Within r2SCAN + SOC, sodium zinc arsenide (NaZn₄As₃) (space group R3̄m) is found to have a spin-splitting energy ΔE (VB) of 0.00 meV, a k-linear spin-splitting coefficient of the valence band of 0.00 eV Å, a conduction band spin-splitting energy of 0.00 meV and a conduction-band spin-splitting coefficient α of 0.00 eV Å.